Q: What does r²SCAN give for monoclinic LaSiP3 [P21/c]?
A: The unit cell volume is 442.8 Å³ and the number of atoms in the cell is 20.

Task: estimate the r²SCAN result for CsAgF3 [I4/mcm].
Answer: unit cell volume 349.9 Å³ and number of atoms in the cell 20

Task: estimate the BEEF-vdW result for hexagonal Ti3Co2Ga3 [P-62m].
Answer: unit cell volume (Z = 1) 116.5 Å³

Task: estimate the r²SCAN result for orthorhombic Ti6Mo2AlCo3 [Cmmm].
Answer: unit cell volume 350.6 Å³ and number of atoms in the cell 24

Q: What does r²SCAN give for orthorhombic ErZr2Sn [Cmcm]?
A: The unit cell volume (Z = 4) is 404.6 Å³ and the volume per atom is 25.29 Å³.

Task: estimate the GGA-PBE result for cubic beryllium monoxide (BeO) [F-43m].
Answer: unit cell volume 55.74 Å³ and number of atoms in the cell 8

Q: What does PET-MAD-S 1.6 (machine-learned potential) give for monoclinic InGa2AlSb2As2 [Cm]?
A: The unit cell volume is 437.0 Å³ and the number of formula units Z is 2.

Q: What does optPBE-vdW give for tetragonal CaNi2Sn2O7 [I4/mmm] (remark: not the ground state)?
A: The unit cell volume (Z = 2) is 292.8 Å³ and the volume per atom is 12.20 Å³.

Q: What does r2SCAN+rVV10 give for tungstenite (tungsten(IV) sulfide) [P63/mmc]?
A: The unit cell volume (6 atoms) is 108.8 Å³.

Q: What does r2SCAN+rVV10 give for WZrSe4 [P3m1]?
A: The unit cell volume (6 atoms) is 139.2 Å³ and the volume per atom is 23.20 Å³.

Q: What does r2SCANh give for Hf3Hg2N2 [R-3m]?
A: The unit cell volume (hexagonal axes, 21 atoms) is 329.7 Å³.

Q: What does rev-vdW-DF2 give for MgSnS2 [P-6m2]?
A: The unit cell volume is 234.1 Å³, the number of atoms in the cell is 8 and the volume per atom is 29.27 Å³.

Task: estimate the GGA-PBE result for L10 MnGa [P4/mmm].
Answer: unit cell volume (Z = 1) 26.96 Å³

Q: What does r2SCAN+SOC give for ZrVSb [I4/mmm]?
A: The unit cell volume is 234.0 Å³ and the number of formula units Z is 4.

Q: What does LAK give for BaV2O6·H2O [P212121]?
A: The unit cell volume is 657.6 Å³ and the number of formula units Z is 4.

Q: What does r²SCAN give for orthorhombic La4Ag3Ga [Amm2]?
A: The unit cell volume (Z = 2) is 455.7 Å³.

Q: What does r²SCAN give for monoclinic Ba3Ag3Ga [C2/m]?
A: The unit cell volume (28 atoms) is 924.0 Å³ and the volume per atom is 33.00 Å³.

Q: What does LDA give for hcp rhenium [P63/mmc]?
A: The unit cell volume is 28.69 Å³ and the number of atoms in the cell is 2.

Q: What does r2SCAN+U give for cubic Cu3TaO4 [I23]?
A: The unit cell volume is 855.0 Å³, the number of atoms in the cell is 64 and the volume per atom is 13.36 Å³.

Task: estimate the r2SCAN+rVV10 result for Pt2RhS6 [C2/m].
Answer: unit cell volume 340.7 Å³, number of atoms in the cell 18 and volume per atom 18.93 Å³

Q: What does r²SCAN give for tetragonal Cs3NiO4 [I-42m]?
A: The unit cell volume (Z = 2) is 384.8 Å³.

Q: What does r2SCAN+rVV10 give for hexagonal Sc2Be3C3 [P63/mmc]?
A: The unit cell volume is 152.2 Å³ and the number of atoms in the cell is 16.

Task: estimate the r²SCAN result for L12 Co3Pd.
Answer: unit cell volume (4 atoms) 48.00 Å³

Task: estimate the GGA-PBEsol result for trigonal BeCdHgSe3 [P3m1].
Answer: unit cell volume 147.2 Å³, number of formula units Z 1 and volume per atom 24.54 Å³